r²SCAN gives Ta4Ge4As3Se (space group P4mm) an energy of formation of -0.38 eV/atom.
r2SCAN+rVV10 gives EuTlI3 (space group Cmcm) a field gradient Vzz (Tl) of 6.07 ×10²¹ V/m², a field gradient's asymmetry (Tl) of 0.38, a field gradient Vzz (Eu) of 1.93 ×10²¹ V/m², a field gradient's asymmetry (Eu) of 0.32, a quadrupole coupling size (Eu) of 42.1 MHz and a highest NQR line (Eu) of 12.4 MHz.
GGA-PBEsol predicts that Zr2AgAl (space group P4/mmm) has an elastic constant C13 of 95.30 GPa, an elastic constant C33 of 170.4 GPa, an elastic constant C44 of 83.52 GPa, a Poisson's ratio (Hill average) of 0.308, a longitudinal speed of sound in a polycrystal of 5.081 km/s and a transverse speed of sound in a polycrystal of 2.676 km/s.
r²SCAN predicts that Zn2PtLa8 (space group C2/m) has a calculated band gap with spin-orbit coupling of 0.00 eV.
PET-OMat-S (machine-learned potential) predicts that AgIr2Mg3 (space group P4/mmm) has a lowest optical phonon at the zone centre (negative if imaginary) of 84.08 cm⁻¹.
r²SCAN gives Ba4PoI4 (space group C2/m) a volume of 47.6 Å³/atom.
MACE-MPA-0 (machine-learned potential) gives PdFeB2 (space group Imma) a volume of 9.2 Å³/atom.
r²SCAN gives Mg3BiN (space group P63/mmc) an energy of the cheapest swap of two unlike atoms of 5.52 eV.
r2SCAN+rVV10 gives MoWSeS3 (space group P-6m2) an energy above hull of 10 meV/atom, a cohesive energy of 5.27 eV/atom, a density of 6.73 g/cm³ and a formation energy with spin-orbit coupling of -0.872 eV/atom.
r2SCAN with hybrid band edges gives amorphous Hf0.8Al0.2O1.16N0.5 on GaN (remark: a learned potential made the glass; this method failed a lab check: barrier for electrons) an electron barrier of 0.999 eV.
r2SCAN+rVV10 shifted to the HSE06 gap gives Cs2S5 (space group P212121) a refractive index at 589 nm (along a) of 2.26, a refractive index at 589 nm (along b) of 2.12 and a refractive index at 589 nm (along c) of 2.11.
r²SCAN predicts that IrAsTe (space group Pmn2_1) (+2% biaxial strain in the (100) plane, other dimensions held) has a mean distance to the nearest neighbour of 2.576 Å, a shortest distance from As to its first shell of neighbours of 2.533 Å and a longest distance from As to its first shell of neighbours of 2.720 Å.
r²SCAN gives Zr4CsO3N3 (space group P2_1/m) a density of 5.42 g/cm³, an energy above competing phases of 86 meV/atom, a cohesive energy of 6.62 eV/atom and a states at Fermi level of 0.20 per eV per atom.
r²SCAN predicts that SnAg3Cl2F6 (space group C2/m) has a vibrational free energy (50 K) of 36 meV/atom, a vibrational free energy (100 K) of 30 meV/atom, a vibrational free energy (200 K) of 8 meV/atom, a vibrational free energy (298 K) of -23 meV/atom, a vibrational free energy (600 K) of -163 meV/atom and a vibrational free energy (1000 K) of -406 meV/atom.
r²SCAN predicts that Tc3N2 (space group R-3m) has an energy of formation of -0.13 eV/atom.
r²SCAN gives Cu3Pt3Sc2 (space group Pmmm) a resistivity times mean free path along worst axis of 17.6 ×10⁻¹⁶ Ω m².
r2SCAN+rVV10 predicts that Gd2I5 (space group P2_1/m) has a magnetisation of 0.67 T.
HSE gives a randomly mixed alloy of InScN (In fraction 0.633) (space group P6_3mc) a calculated band gap with spin-orbit coupling of 2.18 eV.
DD-RSH-CAM predicts that BP (space group P63mc) has a calculated band gap of 2.02 eV. As measured, BP (zincblende, F-43m) has a band gap of 2.1 eV (300 K).
HSE06+SOC predicts that ZnCuYAs2 (space group P3m1) has a undoped Seebeck coefficient (a, 300 K) of 204 μV/K, a undoped Seebeck coefficient (a, 600 K) of 50 μV/K, a undoped Seebeck coefficient (a, 900 K) of 1 μV/K, a undoped Seebeck coefficient (c, 300 K) of -106 μV/K, a undoped Seebeck coefficient (c, 600 K) of 48 μV/K and a undoped Seebeck coefficient (c, 900 K) of 116 μV/K.
r²SCAN predicts that Ba4Zn2PNAs2 (space group Pm) (-0.5% biaxial strain in the (001) plane) (remark: doubtful) has a hole mass (harmonic mean over directions) of 0.323 m_e.
DFT-LDA predicts that MgCd2S2Se (space group I-4m2) has an energy of formation of -0.90 eV/atom.
r2SCANh gives Zr23UCO23N16 (space group Pm) a net moment of 0.00 μB/atom.
r2SCAN+rVV10 gives SnPuK2Te4 (space group P2/m) an energy of formation of -1.04 eV/atom.
r²SCAN gives Rh4YCaGe4 (space group P4/mmm) a shear modulus of 67.3 GPa, a Young's modulus of 172 GPa, a Poisson ratio of 0.28, a density of 7.83 g/cm³, a hydrostatic bulk modulus of 128 GPa and a universal anisotropy index of 0.17.
r²SCAN predicts that V4Co5As5 (space group I-4) has a gap slope with pressure of 2.2 meV/GPa, a calculated gap slope with log volume of -0.40 eV, a calculated least direct gap slope with log volume of -0.73 eV and a hydrostatic bulk modulus of 176 GPa.
r2SCAN+rVV10 shifted to the HSE06 gap predicts that FrHTe (space group Amm2) has a calculated onset above band gap of 1.76 eV, an onset of direct absorption at 10 per μm of 3.12 eV, a direct absorption at 589 nm of 0.51 per μm and an efficiency of an ideal solar cell 0.5 μm thick by direct absorption of 6.6 %.
r2SCAN+rVV10 gives Ba6SeS3Br2 (space group C2/m) an interband ε2 (3 eV) of 0.15 and an interband ε2 (5 eV) of 2.8.
r²SCAN predicts that AgZrSc2O (space group P4/mmm) has a shear modulus of 78.7 GPa, a Young's modulus of 195 GPa, a Poisson ratio of 0.24, a density of 5.94 g/cm³, a hydrostatic bulk modulus of 123 GPa and a universal anisotropy index of 0.07.
TM predicts that NbMoN2 (space group P63/mmc) has a density of states within about 0.4 eV of the Fermi level of 0.285 states/eV per atom.
optB86b-vdW predicts that InSn2Se4 (space group R-3m) has a density of 6.04 g/cm³, an energy above competing phases of -4 meV/atom and a states at Fermi level of 0.38 per eV per atom.
r2SCAN, of the electrons alone, at long wavelengths gives α-Hg2MoO4 (space group C2/c) a birefringence of 0.590 and a refractive index of 2.511.